InGa4Sb5 (R3m) | CHGNet 0.3.0 (machine-learned potential) | unit cell volume (hexagonal axes): 936.8 Å³ | number of atoms in the cell: 30
monoclinic In2Al3N4Sb (Cm) | r2SCAN | unit cell volume: 297.0 Å³ | number of formula units Z: 2
cubic Gd3ZrSbAs3 (Pm-3m) | r2SCAN | unit cell volume: 202.5 Å³ | number of formula units Z: 1
CoGa2TeO8 (Cmmm) | r2SCAN+U | unit cell volume: 240.5 Å³ | number of atoms in the cell: 24
hexagonal HfFeP (P-62m) | r2SCAN | unit cell volume: 126.1 Å³ | number of atoms in the cell: 9
cubic Al4P3N (Pm-3m) | HSE06 | unit cell volume: 113.5 Å³ | number of atoms in the cell: 8
monoclinic Mg6S5Se (C2/m) | MACE-MPA-0 (machine-learned potential) | unit cell volume: 437.6 Å³ | number of atoms in the cell: 24
monoclinic Tl2Ag2ThSe4 (C2/m) | r2SCAN | unit cell volume: 492.5 Å³ | number of formula units Z: 2 | volume per atom: 27.36 Å³